DFT (r2SCAN) run on half-Heusler ErAuSn finished: unit-cell volume (Z = 4) = 292.4 Å³, volume per atom = 24.37 Å³
r²SCAN+U run on orthorhombic aluminum molybdate finished: unit cell volume (68 atoms) = 1036 Å³
SevenNet-l3i5 (machine-learned potential) run on NbNi2 [P63/mmc] finished: unit cell volume = 155.6 Å³, number of atoms in the cell = 12
SevenNet-l3i5+D3(BJ) (machine-learned potential) run on MgGeTeO6 [P312] finished: conventional cell volume (9 atoms) = 99.02 Å³
BEEF-vdW run on Sn2PtS6 [P-3m1] finished: cell volume V (Z = 1) = 216.6 Å³, volume per atom = 24.07 Å³
DFT (r2SCAN) run on Mg3Zn3S5Se [P3m1] finished: volume of the conventional unit cell = 259.8 Å³, number of atoms in the cell = 12
DFT-PBE run on CsCl-type RhMg [Pm-3m] finished: unit cell volume (2 atoms) = 31.51 Å³
TPSS run on SrHf3O6 [R32] finished: volume of the conventional unit cell (hexagonal axes, 30 atoms) = 389.8 Å³
hybrid DFT (HSE06) run on Al3PSb2 [P3m1] finished: unit-cell volume (Z = 1) = 157.2 Å³
PET-OMat-S (machine-learned potential) run on ScAlN2 [P-4m2] finished: conventional cell volume (4 atoms) = 50.33 Å³
PET-OMat-S (machine-learned potential) run on titanium nitride finished: volume of the unit cell (8 atoms) = 76.99 Å³
MACE-MPA-0 (machine-learned potential) run on TiHf2NbSe8 [Cmm2] finished: volume of the unit cell = 604.5 Å³, number of formula units Z = 2, volume per atom = 25.19 Å³